Computed values

[r²SCAN with HSE06 band edges] Tm2Ti2O7 (Fd-3m), Tm vacancy, in the growth that favours it most (remark: further charges may be stable): formation energy with Fermi level at valence band top (charge +3) = 1.62 eV, formation energy with Fermi level at valence band top (charge +2) = 2.50 eV, formation energy with Fermi level at valence band top (charge +1) = 3.52 eV, formation energy with Fermi level at valence band top (charge 0) = 4.48 eV, formation energy with Fermi level at valence band top (charge -1) = 5.63 eV, formation energy with Fermi level at valence band top (charge -3) = 7.30 eV
[r²SCAN with HSE06 band edges] Zn2OS (I-42d, tetragonal), missing O atom (VO), Δμ at the growth limit of lowest defect ΔHf (remark: further charges may be stable): formation energy with Fermi level at valence band top (charge +2) = -1.61 eV, formation energy with Fermi level at valence band top (charge +1) = 0.13 eV, formation energy with Fermi level at valence band top (charge 0) = 1.16 eV
[r²SCAN with HSE06 band edges] anosovite-type tantalum(V) nitride, S at the N position (SN), 8f site at (0, 0.05, 0.12), in equilibrium with the host's decomposition products (remark: further charges may be stable): formation energy with Fermi level at valence band top (charge 0) = 1.88 eV
[r²SCAN with HSE06 band edges] monoclinic sodium antimony disulfide, missing Na atom (VNa), Δμ at the growth limit of lowest defect ΔHf: formation energy with Fermi level at valence band top (charge +1) = 1.34 eV, formation energy with Fermi level at valence band top (charge 0) = 0.68 eV, formation energy with Fermi level at valence band top (charge -1) = 0.69 eV
[r²SCAN with HSE06 band edges] β-strontium orthosilicate, Fe at the Sr position (FeSr), Wyckoff position 4e (0.31, 0.16, 0.08), at the chemical potential limit most favorable to the defect: formation energy with Fermi level at valence band top (charge -4) = 25.10 eV
[r²SCAN with HSE06 band edges] BiMgVO5 (P21/c), Pb on Bi's site, in the growth that favours it most: formation energy with Fermi level at valence band top (charge 0) = 1.22 eV, formation energy with Fermi level at valence band top (charge -1) = 2.62 eV
[r²SCAN+rVV10 with HSE06 band edges] Ba2InSbSe5 (Cmc2_1, orthorhombic), missing In atom (VIn), Δμ at the growth limit of lowest defect ΔHf (remark: further charges may be stable; By its imaginary polar vibration the perfect crystal would distort at 0 K, and these numbers are for the undistorted form): formation energy with Fermi level at valence band top (charge +3) = 0.58 eV, formation energy with Fermi level at valence band top (charge +1) = 0.87 eV, formation energy with Fermi level at valence band top (charge -1) = 1.82 eV, formation energy with Fermi level at valence band top (charge -3) = 2.77 eV
[r²SCAN with HSE06 band edges] BaTi2F10 (C2/c), Ta on Ti's site, in the growth that favours it most (remark: further charges may be stable; Its formation energy is below zero at every Fermi level, so either the crystal takes up this defect in bulk, or a competing phase that would limit it isn't listed): formation energy with Fermi level at valence band top (charge +1) = -5.08 eV